- RuRh16Pt7 (Cm), dilute Ru solute: DFT (r2SCAN) impurity solution enthalpy -0.04 eV, dopant solution enthalpy ΔH_sol at the solid solubility limit 0.05 eV, dopant relaxation volume -1.8 Å^3, Eb (solute–vacancy) -0.10 eV